DFT results

With PET-MAD-S 1.6 (machine-learned potential), we obtain for orthorhombic Fr1 Na2 P1 in Pmmn (remark: without LO-TO splitting) a highest phonon wavenumber at q = 0 (without LO–TO splitting) of 225 cm-1.
With r2SCAN+rVV10, we obtain for C2H7NS in Cc a hull distance of 79 meV/atom, a cohesive energy per atom of 3.81 eV per atom and a crystallographic density Dx of 1.25 g/cm^3.